DFT results

compound  space group  theory  remark  result
CuPb2As3  #9  r2SCAN  -  unit cell volume 659.0 Å³; number of formula units Z 4
LiScTe2  Pmma  PBEsol  -  unit cell volume (8 atoms) 199.6 Å³
EuPdSb  #62  PBE+U  -  unit cell volume (12 atoms) 296.2 Å³; volume per atom 24.68 Å³
TaNbW2C4  #10  r2SCAN  -  unit cell volume 86.29 Å³; number of atoms in the cell 8
Ca4PbO5  I4/m  PBEsol  -  unit cell volume (20 atoms) 287.3 Å³
CuS2  Pnnm  r2SCAN  -  unit cell volume 98.19 Å³; number of atoms in the cell 6
Be2SnGePAs3  #1  PBEsol  -  unit cell volume 161.4 Å³; number of formula units Z 1; volume per atom 20.17 Å³
BaMg2Bi2  #164  LDA  -  unit cell volume 162.0 Å³; number of atoms in the cell 5; volume per atom 32.40 Å³
Sr2ZrNbO6  #123  PBEsol  -  unit cell volume (10 atoms) 135.5 Å³
Sn4SiGe3  Cm  r2SCAN  -  unit cell volume (16 atoms) 453.7 Å³
ordered Zn0.25Cd0.75S  #215  PBE  -  unit cell volume 194.6 Å³; number of atoms in the cell 8
CaYZn2Ga2  #164  r2SCAN  -  unit cell volume (Z = 1) 124.9 Å³; volume per atom 20.82 Å³
Ca2Mg3Zn  P63/mmc  PBEsol  -  unit cell volume 300.8 Å³; number of atoms in the cell 12
CuO  #64  rev-vdW-DF2  -  unit cell volume (Z = 8) 165.4 Å³
TaNbMo3  #160  r2SCAN  -  unit cell volume (hexagonal axes, 15 atoms) 247.5 Å³; volume per atom 16.50 Å³
SnV2O6  #15  PBEsol  -  unit cell volume 402.8 Å³; number of formula units Z 4
Cu  Fm-3m  RPBE  -  unit cell volume (4 atoms) 49.51 Å³
KRe3O2N4  #8  r2SCAN+rVV10  -  unit cell volume 280.8 Å³; number of formula units Z 2; volume per atom 14.04 Å³
GeSi3  #148  GFN1-xTB (tight binding)  -  unit cell volume (hexagonal axes) 498.7 Å³; number of formula units Z 6; volume per atom 20.78 Å³
HfCo4Zn  #216  HSE06  doubtful  unit cell volume 328.2 Å³; number of atoms in the cell 24
Zn5SeS4  #44  HSE06  -  unit cell volume 411.6 Å³; number of formula units Z 2; volume per atom 20.58 Å³
ZrPd5In4  #123  r2SCAN  -  unit cell volume 178.3 Å³; number of atoms in the cell 10
Cs2PbO3  #63  SevenNet-0 (machine-learned potential)  -  unit cell volume 566.8 Å³; number of formula units Z 4
Cs3As  #185  LAK  -  unit cell volume 1176 Å³; number of atoms in the cell 24; volume per atom 48.98 Å³
Mg2HfO4  #74  MACE-MPA-0 (machine-learned potential)  -  unit cell volume 336.0 Å³; number of atoms in the cell 28; volume per atom 12.00 Å³
MgFeF4  #65  PBEsol  -  unit cell volume (12 atoms) 137.3 Å³; volume per atom 11.44 Å³
RbYTe2  #194  PBE  -  unit cell volume 303.4 Å³; number of formula units Z 2
Be4Se3O  #38  MACE-MPA-0 (machine-learned potential)  -  unit cell volume (Z = 2) 245.8 Å³
rutile HfO2  -  PBEsol  -  unit cell volume (Z = 2) 73.05 Å³
c-Si  -  PBE  -  unit cell volume 166.3 Å³; number of atoms in the cell 8
Ca2Al2Se5  #164  optPBE-vdW  -  unit cell volume 241.4 Å³; number of formula units Z 1
SmTiO3Cl  #12  r2SCAN  -  unit cell volume 373.4 Å³; number of formula units Z 4; volume per atom 15.56 Å³